DFT results

MoSeTe (P6̄m2, #187) / r2SCAN+rVV10 / unit-cell volume: 138.6 Å³ / number of atoms in the cell: 6
theta-tantalum nitride (P6̄m2, #187) / PBEsol / volume of the conventional unit cell: 21.16 Å³ / number of formula units Z: 1
calcium zinc oxysulfide (CaZnOS) (P6₃mc, #186) / LDA / unit cell volume (Z = 2): 130.2 Å³
MnFeNi (P3m1) / MEAM (force field) / conventional cell volume: 35.24 Å³ / number of formula units Z: 1
Gd-Ni-Ga compound Gd₅Ni₆Ga₁₁ (Cmmm, #65) / PBE+U / unit cell volume (Z = 2): 766.9 Å³
AuC₂Hf₄P (P6̄m2, #187) / PET-OMat-S (machine-learned potential) / unit cell volume (Z = 1): 127.0 Å³ / volume per atom: 15.88 Å³
Ta2N (P63/mmc) / PET-MAD-S 1.6 (machine-learned potential) / volume of the conventional unit cell (Z = 2): 80.19 Å³ / volume per atom: 13.37 Å³
B27 titanium monosilicide / PBE+D3 / cell volume V (8 atoms): 114.5 Å³
S₂Se₄SnZr₂ (P3m1, #156) / r2SCAN+D3(BJ) / unit cell volume: 222.6 Å³ / number of atoms in the cell: 9
lanthanum cobalt titanium oxide La₂CoTiO₆ (P4/mmm, #123) / PBEsol / volume of the conventional unit cell (10 atoms): 113.8 Å³ / volume per atom: 11.38 Å³
ClNbO₈Pb₂Se₂ (P2₁, #4) / vdW-DF3-opt2 / unit cell volume (Z = 2): 459.8 Å³
BiNOSr₄ (I4mm, #107) / r2SCAN / cell volume V (14 atoms): 380.8 Å³ / volume per atom: 27.20 Å³